First-principles data

Ru4AgGa5 in No. 123 by r²SCAN => closest Ru–Ga contact distance 2.51 Å, closest Ag–Ga contact distance 2.80 Å
HfRuGa in No. 189 by r²SCAN => closest Ru–Ga contact distance 2.57 Å, closest Hf–Ru contact distance 2.77 Å